Computed values

Within PBEsol, Sn2Ir2Cd in P-3m1 (+2% biaxial strain in the (0001) plane) is found to have a softest optical mode frequency at q = 0 (negative if unstable) of 73.61 cm-1.
ScZnSn in P63/mmc was studied in r²SCAN, where its electron–phonon coupling constant λ equals 0.12, its share of the total EPC constant due to the three lowest-frequency phonon branches equals 13 %, its Tc equals 0.00 K, its anisotropic superconducting transition temperature equals 0.00 K, its Sommerfeld constant γ including the electron-phonon factor (1 + λ) equals 1.4 mJ/(K² mol of formula units) and its Fermi-level density of states g(EF) summed over spin equals 0.17 per eV per atom.
Within HSE06, GeSbAsTe in R3m is found to have a theoretical band gap Eg of 0.0 eV.
Within r²SCAN, Ir6Ga5Al in Immm is found to have an optical absorption per unit volume of a small spherical particle in water between 400 and 700 nm of 14 μm²/μm³ and an optical absorption per unit volume of a small spherical particle in water between 700 and 1350 nm of 6.3 μm²/μm³.